Simulation summary

Cd4Al6MoO16 [I-43m, No. 217], hole-type charge carriers; r2SCAN+SOC (remark: The holes are so heavy that they may hop rather than move in bands, which the calculation assumes); thermopower S with 1e+18 carriers/cm³ at 900 K: 870 uV/K; thermopower S with 1e+19 carriers/cm³ at 900 K: 672 uV/K; thermopower S with 1e+20 carriers/cm³ at 900 K: 473 uV/K; thermopower S with 1e+21 carriers/cm³ at 900 K: 275 uV/K
cubic NaBr(100) covered by cubic RuAl(100); r2SCAN+rVV10 (remark: this method failed a lab check: work of separation); ideal work of separation (W_sep): 0.789 J m⁻²
MgZnSe2 [Pmn2_1, No. 31], V_Mg; r2SCAN+rVV10 with HSE06 band edges; ZPL energy for electron capture by the -1 charge state: 1.48 eV; reorganisation energy λ for electron capture by a centre of charge -1: 0.40 eV; mean phonon energy E_ph for capture of an electron by the -1 charge state: 26 meV; lower-bound Huang-Rhys factor for capture of an electron by the defect with charge -1: 15.0; classical barrier for electron capture by multiphonon emission at a center of charge -1: 0.75 eV; emission maximum assuming radiative electron capture by a center of charge -1: 1.09 eV
Ba3Pd [Imm2, No. 44]; r2SCAN+rVV10; cell volume per atom: 47.5 A^3/atom